crystal & method & remark & thermopower at 300 K [μV/K] \\
\hline
a-W64Ta36 & DFT (r2SCAN) & a learned potential made the glass; some cells are partly ordered; not converged & 0.7 \\
a-Mo51Y20Zr17Al12 & DFT (r2SCAN) & a learned potential made the glass; not converged & 0.8 \\
a-Zr77Ti16B7 & DFT (r2SCAN) & a learned potential made the glass; some cells are partly ordered; not converged & 2.2 \\